- Mg2SeS (P-4m2), at 300 K: DFT-r2SCAN lattice thermal conductivity within one 100 nm grain (a) 12 W/(m K), lattice thermal conductivity within one 100 nm grain (b) 12 W/(m K), lattice thermal conductivity within one 100 nm grain (c) 7.8 W/(m K)
- tetragonal FeAsO4 (I-4): DFT-HSE06 calculated least direct gap 4.62 eV
- hexagonal BaLiBi (P6_3/mmc): WC bulk modulus 31 GPa
- Mg2Pt2In (P4/mbm): DFT-r2SCAN states at Fermi level with spin-orbit coupling 0.25 per eV per atom